NaTiO(AsO₄) [P2₁/c, #14] by HSE06 hybrid DFT => ε∞ 3.58, refractive index 1.89, optical birefringence 0.178, below-gap reflectance 0.095, αe 10.6 Å³ per formula unit
Cs₂KCmI₆ [Fm3̄m, #225] by HSE06 hybrid DFT => theoretical Eg 4.31 eV
Ca₂PdF₆ [P4₂/mnm, #136] by r2SCAN meta-GGA => C11 79.5 GPa, C12 70.3 GPa, C13 64.7 GPa, C33 147 GPa, C44 21.1 GPa, C66 69.4 GPa
YCo₂NiGa₄ [R3̄m, #166] by r2SCAN meta-GGA => DOS at EF 0.36 per eV per atom
Rb₂In₂Sb₂O [C2/m, #12] by r²SCAN+rVV10 => DOS effective mass md* of the conduction band 0.62 m_e, effective density of states for electrons at room temperature 1.2e+19 cm⁻³, energy distance from the lowest conduction band to the next 1.39 eV, hole effective mass 0.57 m_e, hole DOS effective mass 2.6 m_e, effective density of states for holes at room temperature 1e+20 cm⁻³
VPd₂ [Cmcm, #63], double counting: fixed, bands: pbesol, kelvin: 600 by PBEsol+DMFT at 600 K with a fixed double counting => magnetic-ion share of the DMFT DOS at the gap edge where that share is smaller (0 if gapless or if a wide band sets the gap) 0.00 %
B₂AsP [R3m, #160], superlattice period 4 + 4 by r²SCAN0 => theoretical Eg 2.41 eV
Sr2Ag2AsP [P-6m2] by r2SCAN meta-GGA => abs(CQ) for As 55.3 MHz, highest NQR transition frequency for As 27.7 MHz, principal EFG component Vzz at the P site -4.23 ×10²¹ V/m², asymmetry parameter η of the P EFG tensor 0.00